According to r2SCAN meta-GGA, Au3Mg2 [I4/mmm] has an interband ε2 (3 eV) of 6.0 and an interband ε2 (5 eV) of 4.4.
At the r2SCAN meta-GGA level, Fe2PtGa [P4/mmm] shows a states at the Fermi level of 0.55 per eV per atom.
At the r2SCAN meta-GGA level, Pd2NiCa2 [Immm] shows a states at the Fermi level of 0.37 per eV per atom.
At the r2SCAN meta-GGA level, Cd incorporated on the Al sublattice (site 1 of 3) in orthorhombic Al6Mn (on 1 of 36 sublattice sites) shows a density of states within about 0.4 eV of the Fermi level of 0.337 states/eV per atom.
At the r2SCAN+rVV10 level, BaLi2Cl4 [I-42d] shows a hole mass (in the ab plane) of 11 m_e and a hole mass (along c) of 3.4 m_e.
At the HSE06+D3 level, SnTeS4 [P-1] (P-1 ordering, 58% unlike pairs) shows a volume of 24.5 Å³/atom.
According to HSE06 hybrid DFT, a Mg–Sr defect pair (Mg_{Hf}–Sr_{Hf}) in monoclinic HfO2 [P2_1/c] (remark: the host may rearrange around Mg_Hf–Sr_Hf(+1); a lower state of Mg_Hf–Sr_Hf(+1) may be missing; shallow levels aren't counted) has a highest stable charge of 1 e.
At the r2SCAN meta-GGA level, Ni2RbS3 [R-3m] shows an energy above hull of 13 meV/atom, a cohesive energy of 3.91 eV/atom and a density of 3.88 g/cm³.
At the r2SCAN+rVV10 level, Ti4S5Se3 [Pm] shows a formation energy of -1.49 eV/atom.
At the HSE06+SOC level, Si0.6875Ge0.3125/Ge on Si0.25Ge0.75(001) shows an electron barrier from the first layer into the second of 0.476 eV, a hole barrier from the first layer into the second of -0.503 eV, a calculated first layer's gap of 0.730 eV and a calculated second layer's gap of 0.704 eV.
At the r2SCAN meta-GGA level, AlGaP2 [P-4m2] (T = 600 K) shows a lattice thermal conductivity of 23 W/(m K), an isotopically pure lattice thermal conductivity of 23 W/(m K), a lattice thermal conductivity in 100 nm grains of 11 W/(m K), a lattice thermal diffusivity of 12 mm²/s, an isochoric heat capacity of 1.94 MJ/(m³ K) and a heat capacity weighted anharmonic linewidth percent of frequency of 1.1.
According to r2SCAN meta-GGA, Zn4RhSc5 [P4/mmm] has an interband ε2 (3 eV) of 10 and an interband ε2 (5 eV) of 9.2.